{"compound": "Rb2CdGeTe4", "space_group": "I-42m", "method": "r²SCAN+rVV10", "crystal density [g/cc]": 5.17, "E_compound − E_competing phases [meV/atom]": -28, "cohesion energy [eV atom⁻¹]": 2.87}
{"compound": "CsCl-type PdAl", "method": "BLYP", "unit cell dimension a [Å]": 3.118, "observed": "a = 3.049 Å (CsCl type, phase stable above 1128 K)"}
{"compound": "Co2Ti3P6TeO24", "space_group": "R3", "method": "r²SCAN+U", "first-neighbor distance r(P–O) [Å]": 1.51, "first-neighbor distance r(Ti–O) [Å]": 1.90, "first-neighbor distance r(Co–O) [Å]": 2.08, "first-neighbor distance r(Te–O) [Å]": 2.11}
{"compound": "amorphous Al0.7Si0.22Ti0.08O1.65", "method": "r²SCAN+rVV10", "remark": "a learned potential made the glass", "specific heat capacity in the harmonic approximation at 500 K [kJ/(kg K)]": 0.982, "specific heat capacity in the harmonic approximation at 600 K [kJ/(kg K)]": 1.04}